DFT results

[HSE06] Na2NiO6Pu (P21/c): largest absolute integrated magnetization in any Pu atomic sphere = 1.36 μ_B, largest absolute integrated magnetization in any Ni atomic sphere = 0.94 μ_B, largest absolute integrated magnetization in any O atomic sphere = 0.12 μ_B
[HSE06] Li2MnV(PO4)2 (P21/m): largest absolute integrated magnetization in any Mn atomic sphere = 4.25 μ_B, largest absolute integrated magnetization in any V atomic sphere = 2.28 μ_B
[HSE06] BiMg2MnO6 (R3): largest absolute integrated magnetization in any Mn atomic sphere = 2.63 μ_B, largest absolute integrated magnetization in any O atomic sphere = 0.18 μ_B, largest absolute integrated magnetization in any Bi atomic sphere = 0.10 μ_B
[HSE06] Ag2Cl6Ni (Pnnm): largest absolute integrated magnetization in any Ni atomic sphere = 1.68 μ_B, largest absolute integrated magnetization in any Ag atomic sphere = 0.36 μ_B, largest absolute integrated magnetization in any Cl atomic sphere = 0.14 μ_B
[HSE06] AgBaCl5Cu (C2/c): largest absolute integrated magnetization in any Cu atomic sphere = 0.63 μ_B
[HSE06] CsLiNbCl6 (P-31c): largest absolute integrated magnetization in any Nb atomic sphere = 0.65 μ_B
[HSE06] Cl6CuRhTl (C2): largest absolute integrated magnetization in any Cu atomic sphere = 0.69 μ_B
[HSE06] NiRbS3Th (Cmcm): largest absolute integrated magnetization in any Ni atomic sphere = 0.92 μ_B
[HSE06] Cl8Li2PbU (P-1): largest absolute integrated magnetization in any U atomic sphere = 1.86 μ_B
[HSE06] KAg2MnCl8 (P-1): largest absolute integrated magnetization in any Mn atomic sphere = 3.68 μ_B, largest absolute integrated magnetization in any Ag atomic sphere = 0.37 μ_B, largest absolute integrated magnetization in any Cl atomic sphere = 0.27 μ_B
[HSE06] LaCrF6 (R-3m): largest absolute integrated magnetization in any Cr atomic sphere = 2.41 μ_B
[HSE06] MnC4H4O4·4H2O (P-1): largest absolute integrated magnetization in any Mn atomic sphere = 4.27 μ_B
[HSE06] K2MoCl2F4 (C2/m): largest absolute integrated magnetization in any Mo atomic sphere = 1.05 μ_B
[HSE06] KNa3TcO5 (C2/m): largest absolute integrated magnetization in any Tc atomic sphere = 0.47 μ_B
[HSE06] Cl6GaTl2V (P-1): largest absolute integrated magnetization in any V atomic sphere = 1.76 μ_B
[HSE06] MgNi2O4 (Cm): largest absolute integrated magnetization in any Ni atomic sphere = 1.93 μ_B, largest absolute integrated magnetization in any O atomic sphere = 0.16 μ_B
[HSE06] Ba3MgO9U2 (P-3m1): largest absolute integrated magnetization in any U atomic sphere = 0.86 μ_B
[HSE06] Fe2O9Sr3Zr (P-3m1): largest absolute integrated magnetization in any Fe atomic sphere = 3.52 μ_B
[HSE06] CaF8LiW (I-4): largest absolute integrated magnetization in any W atomic sphere = 0.50 μ_B
[HSE06] F5FeSr (P21/c): largest absolute integrated magnetization in any Fe atomic sphere = 4.06 μ_B, largest absolute integrated magnetization in any F atomic sphere = 0.12 μ_B
[HSE06] CsF12Mo3Rb2 (R-3m): largest absolute integrated magnetization in any Mo atomic sphere = 1.69 μ_B
[HSE06] H7Li3Tc (P1): largest absolute integrated magnetization in any Tc atomic sphere = 0.31 μ_B
[HSE06] Fe9O24Ti7 (P1): largest absolute integrated magnetization in any Fe atomic sphere = 3.97 μ_B, largest absolute integrated magnetization in any O atomic sphere = 0.12 μ_B
[HSE06] Ag2F8Sn (C2/m): largest absolute integrated magnetization in any Ag atomic sphere = 0.60 μ_B, largest absolute integrated magnetization in any F atomic sphere = 0.18 μ_B
[HSE06] double perovskite Ca2CrMoO6: largest absolute integrated magnetization in any Cr atomic sphere = 2.40 μ_B, largest absolute integrated magnetization in any Mo atomic sphere = 0.51 μ_B
[HSE06] NiO8Os2Tl (P-3): largest absolute integrated magnetization in any Ni atomic sphere = 1.64 μ_B, largest absolute integrated magnetization in any Os atomic sphere = 0.51 μ_B, largest absolute integrated magnetization in any O atomic sphere = 0.12 μ_B
[HSE06] Cl9Cu2FeK3 (P-3m1): largest absolute integrated magnetization in any Fe atomic sphere = 4.07 μ_B, largest absolute integrated magnetization in any Cu atomic sphere = 0.27 μ_B
[HSE06] RbNaMnBr4 (P21/m): largest absolute integrated magnetization in any Mn atomic sphere = 4.39 μ_B
[HSE06] Fe4MgO16P4 (P-1): largest absolute integrated magnetization in any Fe atomic sphere = 3.89 μ_B, largest absolute integrated magnetization in any O atomic sphere = 0.12 μ_B
[HSE06] F6Tl3V (R-3m): largest absolute integrated magnetization in any V atomic sphere = 1.55 μ_B
[HSE06] Ba3IrO7 (P4/mbm): largest absolute integrated magnetization in any Ir atomic sphere = 0.39 μ_B
[HSE06] Ca2IrO6Sn (P21/c): largest absolute integrated magnetization in any Ir atomic sphere = 0.51 μ_B